Simulation summary

With r²SCAN, we obtain for the (103) surface plane of Re2Fe in I4/mmm, No. 139 (remark: on (103), next to Fe and Re, at a higher saddle than the lowest, with the bond at 1.18 Å) a N2 dissociation TS energy (r2SCAN) of -0.14 eV.